Calculated properties

With AMSET without the carriers' screening of phonons (r2SCAN's bands fitted to HSE06's, with spin-orbit coupling), we obtain for tetragonal GeSiS₄ in I4̄ a μh (AMSET, 900 K) of 1 cm² V⁻¹ s⁻¹, an AMSET power factor S²σ at optimal hole doping at 900 K of 7.3 μW/(cm K²), a thermoelectric power from AMSET for 10¹⁹ holes/cm³ at 900 K of 626 uV/K, a maximum p-type thermoelectric figure of merit at 900 K (assumed κL) of 0.58, an AMSET hole mobility along the second-best axis at 900 K of 1 cm² V⁻¹ s⁻¹ and an intrinsic hole–polar-phonon scattering rate at 900 K of 517.8 per ps.